According to PBE, Sn4La3 (space group Cmcm, orthorhombic) has a unit cell volume (28 atoms) of 880.6 Å³.

According to Stillinger-Weber (force field), Zn2STe (space group P3m1) has a unit cell volume (4 atoms) of 97.11 Å³.

According to r²SCAN, Mo2TaSb (space group P4/nmm, tetragonal) has a conventional cell volume of 152.6 Å³ and a number of formula units Z of 2.

At the r²SCAN level, KAl2Ge2 (space group I4/mmm) shows a volume of the unit cell (Z = 2) of 243.1 Å³.